Calculated properties

1. Ba2Sr6Mg (Immm): DFT (r2SCAN) relative change in magnetic moment per unit volumetric strain, (dM/M)/(dV/V) -0.05, B 11.2 GPa
2. C7H15N3O5 (P21): r2SCAN+rVV10 number of electrons in occupied 2p states per C atom 2.5, centre of gravity of the occupied C 2p states with respect to the top of the valence band -5.02 eV, number of electrons in occupied 1s states per H atom 0.6, centre of gravity of the occupied H 1s states with respect to the top of the valence band -5.60 eV, number of electrons in occupied 2p states per O atom 4.8, centre of gravity of the occupied O 2p states with respect to the top of the valence band -2.60 eV